Calculated properties

We ran r2SCAN+SOC on Cs2Pb2I4ClBr in Amm2 (remark: doubtful: the cell and its end members may not have kept one structure) and found that its Cs2Pb2Cl5Br–Cs2Pb2I5Br mixing energy (Amm2 endmembers as reference) is 6.500 meV atom⁻¹.